{"compound": "tetragonal CrNi14Ga", "space_group": "P4/mmm, no. 123", "method": "r2SCAN", "energy above the convex hull [meV per atom]": 23, "cohesive energy of the solid [eV/atom]": 4.51, "DOS at EF [per eV per atom]": 0.94, "bare Sommerfeld coefficient [mJ/(mol K²)]": 35.5, "D_calc [g/cm3]": 9.05}
{"compound": "hexagonal ordered Hf0.5Zr0.5N", "space_group": "P6_3/mmc, no. 194", "method": "r2SCAN", "isochoric heat capacity CV at T = 50 K [J/(mol K)]": 5.2, "isochoric heat capacity CV at T = 100 K [J/(mol K)]": 15.4, "isochoric heat capacity CV at T = 200 K [J/(mol K)]": 30.2, "isochoric heat capacity CV at T = 298 K [J/(mol K)]": 38.4, "isochoric heat capacity CV at T = 600 K [J/(mol K)]": 46.4, "isochoric heat capacity CV at T = 1000 K [J/(mol K)]": 48.6}